Calculated properties

SrAgScS3 in P21/m
functional: HSE06 + spin-orbit coupling
σ/τ (undoped, best-conducting axis, 900 K): 0.00050 ×10¹⁸ per Ω m s
σ2/τ (undoped, 900 K): 0.00027 ×10¹⁸ per Ω m s
undoped σ/τ along the least conducting axis at 900 K: 4.7e-05 ×10¹⁸ per Ω m s